First-principles data

WMoIrCo5 [Amm2, no. 38]
functional: DFT (r2SCAN)
cell volume (Z = 2): 192.8 Å³